Simulation summary

Compound & Space group & Theory & Electronic heat capacity coefficient γ [mJ/(mol K²)] \\
\hline
Ni₃MgLi₂H₉ & P-3m1, trigonal & PBEsol+DMFT & 5.23 \\